First-principles data

With r2SCAN + spin-orbit coupling, we obtain for conduction-band electrons in barium mercury sulfide (BaHgS₂) (space group Pmc2₁, no. 26) a Seebeck coefficient at 900 K and a carrier concentration of 1e+18 cm⁻³ of -528 uV/K, a Seebeck coefficient at 900 K and a carrier concentration of 1e+19 cm⁻³ of -332 uV/K and a Seebeck coefficient at 900 K and a carrier concentration of 1e+20 cm⁻³ of -152 uV/K. With r2SCAN + spin-orbit coupling, we obtain for conduction-band electrons in In₃AsP₂ (space group Cc, no. 9) a Seebeck coefficient at 900 K and a carrier concentration of 1e+18 cm⁻³ of -287 uV/K and a Seebeck coefficient at 900 K and a carrier concentration of 1e+19 cm⁻³ of -132 uV/K. Calculations on valence-band holes in zinc phosphide (ZnP₄) (space group P4₁2₁2, no. 92) with r2SCAN + spin-orbit coupling (remark: The undoped crystal's own electrons and holes change the coefficient by 10 μV/K or more up to 10¹⁸ per cm³ at 900 K, and the second set's often at heavier doping and lower temperature too. Those values hang on the gap, and on giving electrons and holes the same relaxation time. r2SCAN usually makes a gap too narrow. HSE06 gives these bands a gap of 1.55 eV) yield a Seebeck coefficient at 900 K and a carrier concentration of 1e+18 cm⁻³ of 528 uV/K, a Seebeck coefficient at 900 K and a carrier concentration of 1e+19 cm⁻³ of 586 uV/K, a Seebeck coefficient at 900 K and a carrier concentration of 1e+20 cm⁻³ of 392 uV/K and a Seebeck coefficient at 900 K and a carrier concentration of 1e+21 cm⁻³ of 194 uV/K. With r2SCAN + spin-orbit coupling, we obtain for valence-band holes in Ruddlesden-Popper HfSr₂O₄ (space group I4/mmm, no. 139) a Seebeck coefficient at 900 K and a carrier concentration of 1e+18 cm⁻³ of 838 uV/K, a Seebeck coefficient at 900 K and a carrier concentration of 1e+19 cm⁻³ of 640 uV/K, a Seebeck coefficient at 900 K and a carrier concentration of 1e+20 cm⁻³ of 442 uV/K and a Seebeck coefficient at 900 K and a carrier concentration of 1e+21 cm⁻³ of 248 uV/K. Calculations on valence-band holes in rubidium mercury tin telluride (Rb₂HgSnTe₄) (space group I4̄2m, no. 121) with r2SCAN + spin-orbit coupling (remark: The undoped crystal's own electrons and holes change the coefficient by 10 μV/K or more up to 10¹⁸ per cm³ at 600 K and up to 10¹⁹ at 900 K, and the second set's often at heavier doping and lower temperature too. Those values, of which some even have their sign reversed, hang on the gap, and on giving electrons and holes the same relaxation time. r2SCAN usually makes a gap too narrow. HSE06 gives these bands a gap of 1.00 eV) yield a Seebeck coefficient at 900 K and a carrier concentration of 1e+18 cm⁻³ of -106 uV/K, a Seebeck coefficient at 900 K and a carrier concentration of 1e+19 cm⁻³ of 414 uV/K, a Seebeck coefficient at 900 K and a carrier concentration of 1e+20 cm⁻³ of 298 uV/K and a Seebeck coefficient at 900 K and a carrier concentration of 1e+21 cm⁻³ of 121 uV/K. With r2SCAN + spin-orbit coupling, we obtain for conduction-band electrons in cesium silver niobium sulfide (Cs₂AgNbS₄) (space group Fddd, no. 70) a Seebeck coefficient at 900 K and a carrier concentration of 1e+18 cm⁻³ of -799 uV/K, a Seebeck coefficient at 900 K and a carrier concentration of 1e+19 cm⁻³ of -600 uV/K, a Seebeck coefficient at 900 K and a carrier concentration of 1e+20 cm⁻³ of -402 uV/K and a Seebeck coefficient at 900 K and a carrier concentration of 1e+21 cm⁻³ of -206 uV/K. With r2SCAN + spin-orbit coupling, we obtain for conduction-band electrons in tungsten germanide (WGe₂) (space group Pnma, no. 62) (remark: The undoped crystal's own electrons and holes change the coefficient by 10 μV/K or more up to 10²⁰ per cm³ at 300 K, up to 10²¹ at 600 K and up to 10²¹ at 900 K, and the second set's often at heavier doping and lower temperature too. Those values, of which some even have their sign reversed, hang on the overlap, and on giving electrons and holes the same relaxation time. HSE06 gives these bands no gap) a Seebeck coefficient at 900 K and a carrier concentration of 1e+19 cm⁻³ of 4 uV/K, a Seebeck coefficient at 900 K and a carrier concentration of 1e+20 cm⁻³ of 0 uV/K and a Seebeck coefficient at 900 K and a carrier concentration of 1e+21 cm⁻³ of -41 uV/K. With r2SCAN + spin-orbit coupling, we obtain for conduction-band electrons in Ag₃PO₄ (space group C2/c, no. 15) (remark: The undoped crystal's own electrons and holes change the coefficient by 10 μV/K or more up to 10¹⁸ per cm³ at 900 K, and the second set's often at heavier doping and lower temperature too. Those values hang on the gap, and on giving electrons and holes the same relaxation time. r2SCAN usually makes a gap too narrow. HSE06 gives these bands a gap of 1.76 eV) a Seebeck coefficient at 900 K and a carrier concentration of 1e+18 cm⁻³ of -364 uV/K, a Seebeck coefficient at 900 K and a carrier concentration of 1e+19 cm⁻³ of -366 uV/K and a Seebeck coefficient at 900 K and a carrier concentration of 1e+20 cm⁻³ of -187 uV/K. Calculations on conduction-band electrons in barium zinc oxide (BaZnO₂) (space group P3₁21, no. 152) with r2SCAN + spin-orbit coupling yield a Seebeck coefficient at 900 K and a carrier concentration of 1e+18 cm⁻³ of -518 uV/K, a Seebeck coefficient at 900 K and a carrier concentration of 1e+19 cm⁻³ of -322 uV/K and a Seebeck coefficient at 900 K and a carrier concentration of 1e+20 cm⁻³ of -144 uV/K. With HSE06 + spin-orbit coupling, we obtain for conduction-band electrons in copper hafnium sulfide (Cu₄HfS₄) (space group I4̄2m, no. 121) a Seebeck coefficient at 900 K and a carrier concentration of 1e+18 cm⁻³ of -674 uV/K, a Seebeck coefficient at 900 K and a carrier concentration of 1e+19 cm⁻³ of -476 uV/K, a Seebeck coefficient at 900 K and a carrier concentration of 1e+20 cm⁻³ of -283 uV/K and a Seebeck coefficient at 900 K and a carrier concentration of 1e+21 cm⁻³ of -127 uV/K. With HSE06 + spin-orbit coupling, we obtain for valence-band holes in calcium magnesium sulfide (CaMgS₂) (space group R3̄m, no. 166) a Seebeck coefficient at 900 K and a carrier concentration of 1e+18 cm⁻³ of 704 uV/K, a Seebeck coefficient at 900 K and a carrier concentration of 1e+19 cm⁻³ of 506 uV/K, a Seebeck coefficient at 900 K and a carrier concentration of 1e+20 cm⁻³ of 316 uV/K and a Seebeck coefficient at 900 K and a carrier concentration of 1e+21 cm⁻³ of 155 uV/K. With r2SCAN + spin-orbit coupling, we obtain for holes in Y3NTe3 (space group P21/c) a Seebeck coefficient at 900 K and a carrier concentration of 1e+18 cm⁻³ of 555 uV/K, a Seebeck coefficient at 900 K and a carrier concentration of 1e+19 cm⁻³ of 360 uV/K, a Seebeck coefficient at 900 K and a carrier concentration of 1e+20 cm⁻³ of 181 uV/K and a Seebeck coefficient at 900 K and a carrier concentration of 1e+21 cm⁻³ of 63 uV/K. Calculations on electrons in Ca2GeB2O7 (space group P-421m) with HSE06 + spin-orbit coupling yield a Seebeck coefficient at 900 K and a carrier concentration of 1e+18 cm⁻³ of -570 uV/K, a Seebeck coefficient at 900 K and a carrier concentration of 1e+19 cm⁻³ of -373 uV/K, a Seebeck coefficient at 900 K and a carrier concentration of 1e+20 cm⁻³ of -187 uV/K and a Seebeck coefficient at 900 K and a carrier concentration of 1e+21 cm⁻³ of -65 uV/K. With r2SCAN + spin-orbit coupling, we obtain for electrons in SbO(AsO4) (space group C2/c) a Seebeck coefficient at 900 K and a carrier concentration of 1e+18 cm⁻³ of -532 uV/K, a Seebeck coefficient at 900 K and a carrier concentration of 1e+19 cm⁻³ of -336 uV/K and a Seebeck coefficient at 900 K and a carrier concentration of 1e+20 cm⁻³ of -155 uV/K. With HSE06 + spin-orbit coupling, we obtain for valence-band holes in Sr₃SbN (space group P6₃/mmc, no. 194) a Seebeck coefficient at 900 K and a carrier concentration of 1e+18 cm⁻³ of 505 uV/K, a Seebeck coefficient at 900 K and a carrier concentration of 1e+19 cm⁻³ of 312 uV/K, a Seebeck coefficient at 900 K and a carrier concentration of 1e+20 cm⁻³ of 154 uV/K and a Seebeck coefficient at 900 K and a carrier concentration of 1e+21 cm⁻³ of 67 uV/K. Calculations on conduction-band electrons in copper titanium sulfide (Cu₄TiS₄) (space group I4̄2m, no. 121) with r2SCAN + spin-orbit coupling yield a Seebeck coefficient at 900 K and a carrier concentration of 1e+18 cm⁻³ of -772 uV/K, a Seebeck coefficient at 900 K and a carrier concentration of 1e+19 cm⁻³ of -578 uV/K, a Seebeck coefficient at 900 K and a carrier concentration of 1e+20 cm⁻³ of -381 uV/K and a Seebeck coefficient at 900 K and a carrier concentration of 1e+21 cm⁻³ of -196 uV/K.